DFT results

Compound, Space group, System, Method, Result
AgRhF₆, "P-1, triclinic", "F 1s core electrons, reference: LiF, in space group 225", r2SCAN, initial state part of the shift 3.35 eV; screening part of the shift -3.04 eV
La₃Zn₂₂, "I4₁/amd, tetragonal", "La 3d core electrons, reference: fcc lanthanum, in space group 225", r2SCAN, initial state part of the shift -0.29 eV